Formula & Space group & Method & Computed onset above band gap [eV] & Onset of direct absorption at 10 per μm [eV] & Direct absorption at 589 nm [per μm] & Efficiency of an ideal solar cell 0.5 μm thick by direct absorption [%] \\
\hline
La₆O₁₂Rh & R3̄ & r2SCAN shifted to the HSE06 gap & 0.06 & 1.70 & 25 & 30.3 \\